{"formula": "K3SrIn3I8", "sg": "R-3m", "xc": "r2SCAN+rVV10", "EFG tensor eigenvalue V_zz for K [×10²¹ V/m²]": 0.30, "potassium electric field gradient (EFG) asymmetry parameter": 0.70, "unsigned quadrupole coupling constant (QCC) of K [MHz]": 0.443, "highest pure quadrupole resonance frequency of potassium [MHz]": 0.239, "EFG tensor eigenvalue V_zz for Sr [×10²¹ V/m²]": 0.013, "strontium electric field gradient (EFG) asymmetry parameter": 0.00}
{"formula": "ZrTi2Ga4", "sg": "I4/mmm", "xc": "DFT (r2SCAN)", "Δ_SC [meV]": 0.087, "London magnetic penetration depth [nm]": 60, "SC coherence length (ξ) [nm]": 680, "renormalized Sommerfeld coefficient γ_0(1 + λ_ep) [mJ/(K² mol of formula units)]": 14, "D(E_F) including both spins [per eV per atom]": 0.60, "ω_p [eV]": 3.9}
{"formula": "Ag3PSe4", "sg": "Pmn21", "xc": "hybrid DFT (HSE06)", "formation enthalpy [eV per atom]": -0.20}
{"formula": "HfZr2C2", "sg": "P-3m1", "xc": "DFT (r2SCAN)", "root-mean-square band velocity at E_F [10⁵ m/s]": 3.69, "ω_p (E ∥ a) [eV]": 3.39, "ω_p,b [eV]": 3.39, "ħω_p,c [eV]": 2.25, "ratio of the second-smallest to the smallest plasma frequency": 1.5}
{"formula": "PtSeS/SnS vdW heterojunction", "xc": "r2SCAN+rVV10 with HSE06 band edges", "remark": "this method failed a lab check: barrier for holes", "valence-band edge of SnS above that of PtSeS [eV]": 1.120}
{"formula": "Nb3Te4(11-20) deposited on MoO3(100)", "xc": "r2SCAN+rVV10", "shortest interfacial contact distance [Å]": 1.81, "interfacial dipole energy [eV]": -2.04}
{"formula": "ordered Ga0.25Al0.75As", "sg": "P-43m", "case": "-1.5% biaxial strain in the (001) plane", "xc": "DFT (PBEsol)", "lowest optical-branch frequency at the BZ center (negative for an imaginary mode) [cm^-1]": 76.13, "orientation-averaged phonon thermal conductivity at 300 K [W/m-K]": 41.12, "lattice thermal conductivity perpendicular to the c axis at 300 K [W/m-K]": 40.28, "κ_L,c(300 K) [W/m-K]": 42.79, "average lattice thermal conductivity of the isotopically pure crystal at 300 K [W/m-K]": 41.52}
{"formula": "uranium diarsenide", "sg": "Pnma", "xc": "DFT (r2SCAN)", "ρλ along the worst axis [×10⁻¹⁶ Ω m²]": 85.3, "current spin polarisation P [%]": 17}
{"formula": "ordered In0.2Al0.8Sb", "sg": "Imm2", "xc": "r2SCAN+rVV10", "largest phonon frequency in the Brillouin zone [cm^-1]": 335, "maximum ω_LO(Γ) [cm^-1]": 330, "average phonon wavenumber [cm^-1]": 183, "Debye characteristic temperature from the first moment of the phonon spectrum [K]": 350, "widest gap in the phonon density of states [cm^-1]": 100, "zero-point energy [meV atom⁻¹]": 34.0}
{"formula": "Fm-3m ZrC(100) on Pmc21 InGaN2(010) [wurtzite (10-10)]", "xc": "r2SCAN+rVV10", "remark": "this method failed a lab check: work of separation", "W_sep [J/m^2]": 1.57}
{"formula": "InScN (In content 86.7%)", "sg": "P6_3mc", "case": "configurationally random alloy", "xc": "hybrid DFT (HSE06)", "theoretical electronic band gap E_g with SOC included [eV]": 1.32}
{"formula": "D019 WIr3", "xc": "DFT (PBEsol)", "remark": "doubtful", "mean density of states in a window of roughly ±0.2 eV centred on E_F [states/eV per atom]": 0.507}
{"formula": "SrZnP", "sg": "Pnma", "xc": "DFT (r2SCAN)", "L* value": 59, "CIELAB a*": 0.00, "color parameter b*": -12, "chroma (C*_ab)": 12}
{"formula": "PdSiSeS2", "sg": "C2/m", "xc": "r2SCAN+rVV10", "K/G": 2.17, "v_l [km/s]": 3.24, "speed of sound (transverse waves) [km/s]": 1.73, "Debye sound velocity v_D [km/s]": 1.93, "Debye temperature (Θ_D) [K]": 206, "amorphous limit of the lattice thermal conductivity [W/m-K]": 0.48}
{"formula": "ZnCrF6", "sg": "R-3", "case": "+1.2% uniaxial strain along [0001]", "xc": "DFT (PBEsol)", "lowest optical-branch frequency at the BZ center (negative for an imaginary mode) [cm^-1]": 111.3}
{"formula": "YRh2Ge2", "sg": "I4/mmm", "xc": "DFT (r2SCAN)", "remark": "metallic, and in good metals electrons carry most of the heat", "Wiedemann–Franz electronic thermal conductivity at 300 K [W/m-K]": 28, "K/G": 2.03, "v_l [km/s]": 5.35, "speed of sound (transverse waves) [km/s]": 2.92, "Debye sound velocity v_D [km/s]": 3.26, "Debye temperature (Θ_D) [K]": 374, "amorphous limit of the lattice thermal conductivity [W/m-K]": 0.93}